DFT results

Formula, Space group, Method, Result
NiBi2O6, No. 60, r²SCAN+U, unit-cell volume 445.7 Å³; number of atoms in the cell 36
indium(II) selenide, No. 87, r²SCAN+rVV10, volume of the conventional unit cell (Z = 16) 1003 Å³